Simulation summary

[r2SCAN] Sn3C in P63mc: volume of the conventional unit cell (Z = 2) = 192.0 Å³
[LDA] monoclinic Ca6As2PI3 in C2/m, No. 12: volume of the conventional unit cell (24 atoms) = 684.3 Å³
[r2SCAN] cubic SnHf in P2_13, No. 198: volume of the conventional unit cell (8 atoms) = 179.7 Å³
[r2SCAN+D4] triclinic B4As4S7 in P-1, No. 2: volume of the conventional unit cell = 605.7 Å³, number of formula units Z = 2
[PBEsol] orthorhombic Sc6S2OSe6 in Imm2, No. 44: volume of the conventional unit cell = 879.9 Å³, number of formula units Z = 2
[PET-OMat-S (machine-learned potential)] Nb2W in I4/mmm: volume of the conventional unit cell (6 atoms) = 105.0 Å³, volume per atom = 17.51 Å³
[r2SCAN+rVV10] rhombohedral VS2 in R3, No. 146: volume of the conventional unit cell (hexagonal axes) = 4280 Å³, number of formula units Z = 78
[PET-OMat-S (machine-learned potential)] Ti4CuNi in P4/mmm: volume of the conventional unit cell = 90.27 Å³, number of formula units Z = 1, volume per atom = 15.05 Å³